## RbYO2 (space group R-3m)
DFT-r2SCAN results
electron Frohlich coupling: 2.63
electron polaron binding: 162 meV
electron polaron mass: 1.1 m_e
mean longitudinal polar phonon: 60 meV

## Ta2Ni9Al (space group P4/mmm)
DFT-r2SCAN results
reflectance (450 nm): 61 %
reflectance (550 nm): 62 %
reflectance (633 nm): 58 %
reflectance (650 nm): 58 %

## Ba2Zr7O16 (space group R-3), Cl on O's site, site 18f at 0.01 0.27 0.96
r2SCAN with HSE06 band edges results
remark: further charges may be stable
zero phonon line (hole capture at charge 0): 4.67 eV
relaxation energy (hole capture at charge 0): 0.96 eV
mean phonon energy (hole capture at charge 0): 62 meV
lower bound on the Huang Rhys factor (hole capture at charge 0): 15.4
classical barrier to nonradiative capture (hole capture at charge 0): 3.58 eV
emission peak if radiative (hole capture at charge 0): 3.71 eV

## Cs2AgBr3Cl (space group Amm2)
r2SCAN+rVV10 results
electrons per atom (filled shells, Cs 5p): 6.0
band centre from the valence band top (filled shells, Cs 5p): -7.06 eV
electrons per atom (filled shells, Ag 4d): 9.6
band centre from the valence band top (filled shells, Ag 4d): -3.70 eV
electrons per atom (filled shells, Br 4p): 5.6
band centre from the valence band top (filled shells, Br 4p): -1.69 eV